First-principles data

| Formula | Symmetry | Method | Result |
|---|---|---|---|
| TaNi9In2 | P4/mmm | r2SCAN | field gradient Vzz (Ta) 2.84 ×10²¹ V/m²; field gradient's asymmetry (Ta) 0.00; quadrupole coupling size (Ta) 218 MHz; highest NQR line (Ta) 46.7 MHz; field gradient Vzz (In) 0.56 ×10²¹ V/m²; field gradient's asymmetry (In) 0.00 |
| ordered In0.75Ga0.25N | Cm, no. 8 | r2SCAN | field gradient Vzz (Ga) -2.62 ×10²¹ V/m²; field gradient's asymmetry (Ga) 0.29; quadrupole coupling size (Ga) 10.8 MHz; highest NQR line (Ga) 5.49 MHz |